Ba2Au12Al7 [P-6] by r2SCAN => 5d-projected local density of states at the Fermi level per eV per barium atom 0.40, 5d-projected local density of states at the Fermi level per eV per gold atom 0.075, 3p-projected local density of states at the Fermi level per eV per aluminum atom 0.39
Bi2La4SbP [P2/m] by r2SCAN+rVV10 => 5d-projected local density of states at the Fermi level per eV per lanthanum atom 0.079, 4f-projected local density of states at the Fermi level per eV per lanthanum atom 0.020, 6s-projected local density of states at the Fermi level per eV per bismuth atom 0.00, 6p-projected local density of states at the Fermi level per eV per bismuth atom 0.094, 5s-projected local density of states at the Fermi level per eV per antimony atom 0.00, 5p-projected local density of states at the Fermi level per eV per antimony atom 0.058
BiEu2Ba2SbO [I4mm] by r2SCAN+rVV10 => 5d-projected local density of states at the Fermi level per eV per barium atom 0.028, 5d-projected local density of states at the Fermi level per eV per europium atom 0.026, 4f-projected local density of states at the Fermi level per eV per europium atom 0.22, 6s-projected local density of states at the Fermi level per eV per bismuth atom 0.00, 6p-projected local density of states at the Fermi level per eV per bismuth atom 0.005, 5s-projected local density of states at the Fermi level per eV per antimony atom 0.00
Pt2TlSn [Pmmn] by r2SCAN => 5d-projected local density of states at the Fermi level per eV per platinum atom 0.20, 6s-projected local density of states at the Fermi level per eV per thallium atom 0.081, 6p-projected local density of states at the Fermi level per eV per thallium atom 0.35, 5s-projected local density of states at the Fermi level per eV per tin atom 0.072, 5p-projected local density of states at the Fermi level per eV per tin atom 0.39
HfY5As6 [C2/m] by r2SCAN => 4d-projected local density of states at the Fermi level per eV per yttrium atom 0.24, 5d-projected local density of states at the Fermi level per eV per hafnium atom 0.39, 4s-projected local density of states at the Fermi level per eV per arsenic atom 0.001, 4p-projected local density of states at the Fermi level per eV per arsenic atom 0.062
IrRuFeTa [Pmmm] by r2SCAN => 5d-projected local density of states at the Fermi level per eV per tantalum atom 0.34, 3d-projected local density of states at the Fermi level per eV per iron atom 0.89, 4d-projected local density of states at the Fermi level per eV per ruthenium atom 0.55, 5d-projected local density of states at the Fermi level per eV per iridium atom 0.32
Tl2Eu [P6_3/mmc] by r2SCAN => 5d-projected local density of states at the Fermi level per eV per europium atom 0.19, 4f-projected local density of states at the Fermi level per eV per europium atom 0.11, 6s-projected local density of states at the Fermi level per eV per thallium atom 0.029, 6p-projected local density of states at the Fermi level per eV per thallium atom 0.10
Ba4N12Te [R-3] by r2SCAN => 5d-projected local density of states at the Fermi level per eV per barium atom 0.29, 2p-projected local density of states at the Fermi level per eV per nitrogen atom 0.45, 5s-projected local density of states at the Fermi level per eV per tellurium atom 0.010, 5p-projected local density of states at the Fermi level per eV per tellurium atom 0.093
ZnCu2Mg [P4/mmm] by r2SCAN => 3d-projected local density of states at the Fermi level per eV per copper atom 0.060, 3d-projected local density of states at the Fermi level per eV per zinc atom 0.006
Mg5Si3 [I4/mcm] by r2SCAN => 3p-projected local density of states at the Fermi level per eV per silicon atom 0.48
MgYLa2O [P4/mmm] by r2SCAN+rVV10 => 5d-projected local density of states at the Fermi level per eV per lanthanum atom 1.25, 4f-projected local density of states at the Fermi level per eV per lanthanum atom 0.11, 4d-projected local density of states at the Fermi level per eV per yttrium atom 0.93, 2p-projected local density of states at the Fermi level per eV per oxygen atom 0.041
V6AuAl [Pm-3] by r2SCAN => 3d-projected local density of states at the Fermi level per eV per vanadium atom 1.38, 5d-projected local density of states at the Fermi level per eV per gold atom 0.25, 3p-projected local density of states at the Fermi level per eV per aluminum atom 0.25
IrRuBaSi2 [I-4m2] by r2SCAN => 5d-projected local density of states at the Fermi level per eV per barium atom 0.31, 4d-projected local density of states at the Fermi level per eV per ruthenium atom 0.51, 5d-projected local density of states at the Fermi level per eV per iridium atom 0.24, 3p-projected local density of states at the Fermi level per eV per silicon atom 0.20
Ti4C2S [Cmcm] by r2SCAN => 3d-projected local density of states at the Fermi level per eV per titanium atom 0.83, 2p-projected local density of states at the Fermi level per eV per carbon atom 0.084, 3p-projected local density of states at the Fermi level per eV per sulfur atom 0.088
CaThGa3 [Cmcm] by r2SCAN => 3d-projected local density of states at the Fermi level per eV per calcium atom 0.35, 6d-projected local density of states at the Fermi level per eV per thorium atom 0.77, 5f-projected local density of states at the Fermi level per eV per thorium atom 0.17, 4s-projected local density of states at the Fermi level per eV per gallium atom 0.008, 4p-projected local density of states at the Fermi level per eV per gallium atom 0.22
AlCrNbC [P6_3mc] by r2SCAN => 4d-projected local density of states at the Fermi level per eV per niobium atom 0.47, 3d-projected local density of states at the Fermi level per eV per chromium atom 0.61, 3p-projected local density of states at the Fermi level per eV per aluminum atom 0.13, 2p-projected local density of states at the Fermi level per eV per carbon atom 0.078
HgBaK2As2 [Pmc2_1] by r2SCAN+rVV10 => 5d-projected local density of states at the Fermi level per eV per barium atom 0.003, 5d-projected local density of states at the Fermi level per eV per mercury atom 0.001, 4s-projected local density of states at the Fermi level per eV per arsenic atom 0.00, 4p-projected local density of states at the Fermi level per eV per arsenic atom 0.031
In4AuCu2 [R-3m] by r2SCAN => 3d-projected local density of states at the Fermi level per eV per copper atom 0.071, 5d-projected local density of states at the Fermi level per eV per gold atom 0.069, 5s-projected local density of states at the Fermi level per eV per indium atom 0.076, 5p-projected local density of states at the Fermi level per eV per indium atom 0.39
SrRh2GeSi [P4/nmm] by r2SCAN => 4d-projected local density of states at the Fermi level per eV per strontium atom 0.40, 4d-projected local density of states at the Fermi level per eV per rhodium atom 0.39, 4s-projected local density of states at the Fermi level per eV per germanium atom 0.043, 4p-projected local density of states at the Fermi level per eV per germanium atom 0.50, 3p-projected local density of states at the Fermi level per eV per silicon atom 0.31
Pb2AgSrCl8 [P2/m] by r2SCAN+rVV10 => 4d-projected local density of states at the Fermi level per eV per silver atom 0.72, 4d-projected local density of states at the Fermi level per eV per strontium atom 0.012, 6s-projected local density of states at the Fermi level per eV per lead atom 0.14, 6p-projected local density of states at the Fermi level per eV per lead atom 0.028, 3p-projected local density of states at the Fermi level per eV per chlorine atom 0.22
NbTi [Pmma] by r2SCAN => 3d-projected local density of states at the Fermi level per eV per titanium atom 1.32, 4d-projected local density of states at the Fermi level per eV per niobium atom 1.08
SnMgLaCa [F-43m] by r2SCAN => 3d-projected local density of states at the Fermi level per eV per calcium atom 0.78, 5d-projected local density of states at the Fermi level per eV per lanthanum atom 1.51, 4f-projected local density of states at the Fermi level per eV per lanthanum atom 0.21, 5s-projected local density of states at the Fermi level per eV per tin atom 0.054, 5p-projected local density of states at the Fermi level per eV per tin atom 0.16
IrMgGe [P-62m] by r2SCAN => 5d-projected local density of states at the Fermi level per eV per iridium atom 0.33, 4s-projected local density of states at the Fermi level per eV per germanium atom 0.025, 4p-projected local density of states at the Fermi level per eV per germanium atom 0.34
Rh8Hf [I4/mmm] by r2SCAN => 5d-projected local density of states at the Fermi level per eV per hafnium atom 0.26, 4d-projected local density of states at the Fermi level per eV per rhodium atom 1.14
La6Ge2TeSe3 [C2/m] by r2SCAN+rVV10 => 4p-projected local density of states at the Fermi level per eV per selenium atom 0.046
Pd21Sr2As6 [Fm-3m] by r2SCAN => 4d-projected local density of states at the Fermi level per eV per strontium atom 0.12, 4d-projected local density of states at the Fermi level per eV per palladium atom 0.19, 4s-projected local density of states at the Fermi level per eV per arsenic atom 0.088, 4p-projected local density of states at the Fermi level per eV per arsenic atom 0.23
Ag7Sb [Fm-3m] by r2SCAN => 4d-projected local density of states at the Fermi level per eV per silver atom 0.033, 5s-projected local density of states at the Fermi level per eV per antimony atom 0.097, 5p-projected local density of states at the Fermi level per eV per antimony atom 0.40
YAg3Zn8 [P3m1] by r2SCAN => 4d-projected local density of states at the Fermi level per eV per yttrium atom 1.14, 4d-projected local density of states at the Fermi level per eV per silver atom 0.063, 3d-projected local density of states at the Fermi level per eV per zinc atom 0.010
Ga4RhNi3 [I4/mmm] by r2SCAN => 3d-projected local density of states at the Fermi level per eV per nickel atom 0.60, 4d-projected local density of states at the Fermi level per eV per rhodium atom 0.56, 4s-projected local density of states at the Fermi level per eV per gallium atom 0.046, 4p-projected local density of states at the Fermi level per eV per gallium atom 0.23
Pd7Mg3Si4 [C2/m] by r2SCAN => 4d-projected local density of states at the Fermi level per eV per palladium atom 0.18, 3p-projected local density of states at the Fermi level per eV per silicon atom 0.48
Ir3Rh3Cr2 [Pm] by r2SCAN => 3d-projected local density of states at the Fermi level per eV per chromium atom 1.06, 4d-projected local density of states at the Fermi level per eV per rhodium atom 0.79, 5d-projected local density of states at the Fermi level per eV per iridium atom 0.75
Ir2SrGeSi [P4/nmm] by r2SCAN => 4d-projected local density of states at the Fermi level per eV per strontium atom 0.39, 5d-projected local density of states at the Fermi level per eV per iridium atom 0.43, 4s-projected local density of states at the Fermi level per eV per germanium atom 0.054, 4p-projected local density of states at the Fermi level per eV per germanium atom 0.49, 3p-projected local density of states at the Fermi level per eV per silicon atom 0.25